Simulation summary

Mo3P2 [Pnma]
functional: r2SCAN
worst-axis resistivity scaling figure of merit ρ_0 × λ: 28.2 ×10⁻¹⁶ Ω m²

AlPd₄ [I4/m, tetragonal], on the lattice of Ni4Al
functional: LAK
D(E) averaged from about 0.2 eV below to about 0.2 eV above E_F: 0.370 states/eV per atom

PtRu [P4/nmm, tetragonal], nickel substituting for platinum (Ni_Pt), 1 in 16
functional: PBEsol
ΔE_sub: 0.22 eV

RbVF₄·2H₂O [C2/c, monoclinic]
functional: r2SCAN+U
Curie–Weiss temperature: 0.31 K

Li3VO4·6H2O [R3]
functional: r2SCAN
specific heat at constant volume at 298 K: 1.31 J g⁻¹ K⁻¹

ScK₃Cl₆ [P2₁/c, monoclinic]
functional: r2SCAN+rVV10
Bader partial charge averaged over K sites: 0.87 e
Bader partial charge averaged over Sc sites: 2.02 e
Bader partial charge averaged over Cl sites: -0.77 e

MgZnFe4O8 [R3m]
functional: r2SCAN+U
energy above the convex hull: 7 meV/atom
calculated density: 4.92 g cm⁻³

FeSrN₃ [Cmcm, orthorhombic]
functional: r2SCAN
average QTAIM atomic volume of Sr: 17.6 Å³
average QTAIM atomic volume of Fe: 9.9 Å³
average QTAIM atomic volume of N: 13.8 Å³

Ni₄Ge₃Si(100) slab [P2₁/m, monoclinic], terminated by half a plane of Ni, with Ni beneath
functional: r2SCAN
specific surface energy: 1.92 J/m2

Bi₂Se₂S [R-3m, rhombohedral]
functional: HSE06
calculated E_g (direct): 0.66 eV

AlNi₆Zr [P4/mmm, tetragonal], -3% biaxial strain in the (110) plane
functional: EAM (force field)
min. optical phonon freq. at Γ (imag. as negative): 114.9 1/cm

zinc-blende InP [F-43m], +2.4% uniaxial strain along [110]
functional: HSE06
calculated smallest direct gap: 1.218 eV
experiment: unstrained InP (sphalerite, F-43m): band gap = 1.35 eV (at Γ)

POI₃ [Pmn2₁, orthorhombic], +1% uniaxial strain along [001]
functional: HSE06+D3
strain energy per atom: 0.259 meV/atom
uniaxial stress (tension positive): 0.061 GPa

Mn₃CuI₈ [C2/m, monoclinic]
functional: r2SCAN+U+rVV10
net spin moment: 1.17 μ_B/atom

Ba7Ga4Sb9 [Pmmn], (100) surface, ending in Ga over 2 Sb
functional: r2SCAN+rVV10
vacuum work function: 3.79 eV

ZnMgO₂ [P3m1, trigonal], temperature: 300, grain: 20
functional: Boltzmann equation in PET-MAD, on a structure that the potential relaxed and DFT didn't
direction-averaged lattice thermal conductivity at room temperature from the phonon BTE with a machine-learning interatomic potential: 45.10 W/(m·K)
lattice thermal conductivity along the most conductive direction at room temperature from the Boltzmann transport equation with a machine-learned potential: 48.87 W/(m·K)
phonon thermal conductivity κ_ph in the direction where it is lowest, from the Boltzmann equation with an ML potential at room temperature: 37.55 W/(m·K)
highest-to-lowest directional ratio of lattice thermal conductivity κ_l at room temperature obtained by solving the BTE with a machine learning potential (MLP): 1.30
mean phonon thermal conductivity κ_ph at room temperature for isotopically pure material (Boltzmann transport, machine-learned force field): 49.43 W/(m·K)
average fractional linewidth Γ/ω at room temperature from the phonon BTE with an ML potential: 0.83 %

Ga₃ZnAg₄Sr₂ [P-4m2, tetragonal]
functional: r2SCAN
Ga 4p electron count per atom (filled states): 2.8
E_F-referenced center of mass of the occupied Ga 4p partial DOS: -2.22 eV

Nb₃CuSe₆ [P6₃/mcm, hexagonal]
functional: r2SCAN
average volume per atom: 20.5 Å^3/atom

Bi₂GaCa [P4/mmm, tetragonal]
functional: r2SCAN+rVV10
N_3d(E_F) of Ca in states/(eV·Ca atom): 0.21
N_4s(E_F) of Ga in states/(eV·Ga atom): 0.085
N_4p(E_F) of Ga in states/(eV·Ga atom): 0.20
N_6s(E_F) of Bi in states/(eV·Bi atom): 0.031
N_6p(E_F) of Bi in states/(eV·Bi atom): 0.40

PtSe2 on ZrNI
functional: HSE06 with r2SCAN's spin-orbit shift
calculated band gap of the bottom layer: 1.17 eV
calculated band gap of the top layer: 1.74 eV

Au₆Sr₂Ge₃ [P31m, trigonal], neutral vacancy on the gold sublattice (V_Au) (3-fold site), 33-atom cell, from the pure elements
functional: PBEsol
remark: doubtful: a label or description may not fit the structure that was computed
formation enthalpy: 1.22 eV

In₃PtMg₃ [P6₃/mmc, hexagonal]
functional: r2SCAN
average QTAIM atomic volume of Mg: 6.9 Å³
average QTAIM atomic volume of Pt: 40.7 Å³
average QTAIM atomic volume of In: 28.8 Å³

CuNbO3 [C2/m], (111) surface
functional: r2SCAN
remark: perhaps lowered by a distortion
specific surface energy: 0.62 J/m2

C17H13NO4Ti [P21]
functional: r2SCAN+rVV10
electron effective mass along [100]: 1.7 m_0
electron effective mass along [010]: 3.8 m_0

Rb2SnTeS2 [C2/m]
functional: r2SCAN+rVV10
occupied Te 5s band center relative to the valence band maximum: -9.73 eV
Te 5p electron count per atom (filled states): 4.8
occupied Te 5p band center relative to the valence band maximum: -0.93 eV
S 3p electron count per atom (filled states): 4.9
occupied S 3p band center relative to the valence band maximum: -1.93 eV

In₃Ga₂N₅ [C2/m, monoclinic]
functional: r2SCAN
calculated band-gap energy: 0.84 eV

AlB2-type VB₂, lanthanum substituting for vanadium (La_V), 1 in 8
functional: SevenNet-l3i5 (machine-learned potential)
ΔE_sub: 4.37 eV

Ga₁₃Ru₂ [P-1, triclinic]
functional: r2SCAN
worst-axis resistivity scaling figure of merit ρ_0 × λ: 62.0 ×10⁻¹⁶ Ω m²

α-MgCl₂
functional: r2SCAN+SOC
r²SCAN bandgap including SOC: 6.42 eV
experiment: band gap = 9.2 eV

CuCa₄AsS₃ [P6₃/mmc, hexagonal]
functional: r2SCANh
net spin moment: 0.00 μ_B/atom

A15 PtV₃, iron substituting for vanadium (Fe_V), 1 in 24
functional: PBEsol
cell parameter a: 4.745 Å
mean dopant–neighbour distance over the 14 closest atoms: 2.745 Å
per-atom volume change ΔV/V_0: -0.549 %

NaCl-type NdTe(100)/monoclinic CuAl(001) interface
functional: r2SCAN+rVV10
work of separation: 1.70 J/m2
shortest film–substrate distance: 2.61 Å
Φ(film) − Φ(substrate): -1.46 eV